{"compound": "CaBe2As2", "space_group": "P-3m1", "method": "r2SCAN+rVV10", "volume of the conventional unit cell [Å³]": 87.45, "number of atoms in the cell": 5, "volume per atom [Å³]": 17.49}
{"compound": "Ta2TiMoP4", "space_group": "P3m1", "method": "vdW-DF3-opt1", "volume of the conventional unit cell [Å³]": 121.8, "number of atoms in the cell": 8}
{"compound": "Ta2GaC MAX phase", "space_group": "P63/mmc", "method": "SevenNet-l3i5 (machine-learned potential)", "volume of the conventional unit cell (8 atoms) [Å³]": 115.4}
{"compound": "LaTe2", "space_group": "P63/mmc", "method": "PBE+D3(BJ)", "volume of the conventional unit cell (6 atoms) [Å³]": 217.1}
{"compound": "Nb2Se", "space_group": "P4/nmm", "method": "r2SCAN+D3(BJ)", "volume of the conventional unit cell [Å³]": 112.8, "number of formula units Z": 2}
{"compound": "C15 LaPt2", "space_group": "Fd-3m", "method": "SCAN", "volume of the conventional unit cell (24 atoms) [Å³]": 466.1, "volume per atom [Å³]": 19.42}
{"compound": "Ge5Se7", "space_group": "C2/m", "method": "MACE-MPA-0 (machine-learned potential)", "remark": "doubtful: it relaxed to a cell whose proportions differ from the given one's by over 8%", "volume of the conventional unit cell (Z = 2) [Å³]": 658.1, "volume per atom [Å³]": 27.42}
{"compound": "La2NiTcO6", "space_group": "P21/c", "method": "r2SCAN+U", "volume of the conventional unit cell (Z = 2) [Å³]": 250.2}
{"compound": "TeSe2", "space_group": "P-3m1", "method": "HSE06+D3", "volume of the conventional unit cell [Å³]": 75.84, "number of atoms in the cell": 3, "volume per atom [Å³]": 25.28}
{"compound": "HfTi2Si6", "space_group": "Cmcm", "method": "DFT-r2SCAN", "volume of the conventional unit cell [Å³]": 535.7, "number of formula units Z": 4, "volume per atom [Å³]": 14.88}
{"compound": "W3TeO12", "space_group": "P1", "method": "r2SCAN+U", "volume of the conventional unit cell (16 atoms) [Å³]": 201.6}
{"compound": "U2CoC2", "space_group": "I4/mmm", "method": "DFT-PBEsol", "volume of the conventional unit cell [Å³]": 133.7, "number of atoms in the cell": 10}